First-principles data

Calculations on orthorhombic Ca3WN3 (Cmcm) with DFT-r2SCAN yield a stiffness coefficient c11 of 186 GPa, a stiffness coefficient c12 of 77.2 GPa, a stiffness coefficient c13 of 50.3 GPa, a stiffness coefficient c22 of 130 GPa, a stiffness coefficient c23 of 35.4 GPa and a stiffness coefficient c33 of 157 GPa.
Calculations on tetragonal ordered Y4Sn0.5Ge2.5 (I-4) with DFT-r2SCAN yield a stiffness coefficient c11 of 146 GPa, a stiffness coefficient c12 of 29.4 GPa, a stiffness coefficient c13 of 30.5 GPa, a stiffness coefficient c33 of 152 GPa, a stiffness coefficient c44 of 37.4 GPa and a stiffness coefficient c66 of 33.4 GPa.
Calculations on Mg4Pt2In5 (P2/m) with DFT-r2SCAN yield a stiffness coefficient c44 of 29.2 GPa, a stiffness coefficient c55 of 23.9 GPa, a stiffness coefficient c66 of 20.4 GPa, a stiffness coefficient c15 of -10.4 GPa, a stiffness coefficient c25 of 5.8 GPa and a stiffness coefficient c35 of -2.2 GPa.
Calculations on triclinic C22H24N2O6 (P-1) with r2SCAN+rVV10 yield a stiffness coefficient c11 of 26.8 GPa, a stiffness coefficient c12 of 10.8 GPa, a stiffness coefficient c13 of 4.1 GPa, a stiffness coefficient c22 of 22.2 GPa, a stiffness coefficient c23 of 8.7 GPa and a stiffness coefficient c33 of 55.2 GPa.
With DFT-r2SCAN, we obtain for monoclinic Pd2Cu2AgAu2 (C2/m) a stiffness coefficient c44 of 63.5 GPa, a stiffness coefficient c55 of 40.2 GPa, a stiffness coefficient c66 of 43.8 GPa, a stiffness coefficient c15 of -17.5 GPa, a stiffness coefficient c25 of -8.4 GPa and a stiffness coefficient c35 of 30.7 GPa.
Calculations on triclinic Sn2(SO4)3 (P-1) with DFT-r2SCAN yield a stiffness coefficient c44 of 19.3 GPa, a stiffness coefficient c55 of 22.0 GPa, a stiffness coefficient c66 of 25.9 GPa, a stiffness coefficient c14 of -4.4 GPa, a stiffness coefficient c15 of 0.3 GPa and a stiffness coefficient c16 of -4.2 GPa.
Calculations on CuRhF6 (P-31c) with DFT-r2SCAN yield a stiffness coefficient c11 of 109 GPa, a stiffness coefficient c12 of 41.6 GPa, a stiffness coefficient c13 of 58.9 GPa, a stiffness coefficient c33 of 138 GPa, a stiffness coefficient c44 of 58.3 GPa and a stiffness coefficient c15 of 4.0 GPa.
Calculations on tetragonal La2Zn4Ga3Sn (P-4m2) with DFT-r2SCAN yield a stiffness coefficient c11 of 120 GPa, a stiffness coefficient c12 of 40.0 GPa, a stiffness coefficient c13 of 61.8 GPa, a stiffness coefficient c33 of 115 GPa and a stiffness coefficient c66 of 46.1 GPa.
Calculations on orthorhombic Na4P2O7 (P212121) with DFT-r2SCAN yield a stiffness coefficient c11 of 83.0 GPa, a stiffness coefficient c12 of 37.7 GPa, a stiffness coefficient c13 of 15.2 GPa, a stiffness coefficient c22 of 102 GPa, a stiffness coefficient c23 of 26.7 GPa and a stiffness coefficient c33 of 110 GPa.
Calculations on orthorhombic SrCaMgSbP (Cmc21) with r2SCAN+rVV10 and r2SCAN yield a stiffness coefficient c44 of 20.8 GPa, a stiffness coefficient c55 of 37.2 GPa and a stiffness coefficient c66 of 39.2 GPa.
With DFT-r2SCAN, we obtain for monoclinic Ba2AgGa (P21/m) a stiffness coefficient c11 of 40.2 GPa, a stiffness coefficient c12 of 11.5 GPa, a stiffness coefficient c13 of 19.8 GPa, a stiffness coefficient c22 of 50.4 GPa, a stiffness coefficient c23 of 17.2 GPa and a stiffness coefficient c33 of 38.8 GPa.
Calculations on Sc2Mn3Ir (C2/m) with DFT-r2SCAN yield a stiffness coefficient c46 of 15.0 GPa.